Formula; Symmetry; Method; Result
Al₃Pt; P2₁/m, #11; OFR2; "cell volume V 123.1 Å³; number of atoms in the cell 8"
Al₂InP₂Sb; I4̄m2, #119; r²SCAN; "cell volume V (12 atoms) 299.8 Å³; volume per atom 24.98 Å³"